Simulation summary

1. TiCrB3 in Cmcm: r²SCAN, under hydrostatic pressure hydrostatic bulk modulus 201 GPa